Computed values

Calculations on MnFeSc2O6 (Cm) with r²SCAN+U yield a ρ of 4.46 g/cm^3 and an energy relative to competing phases of 5 meV/atom.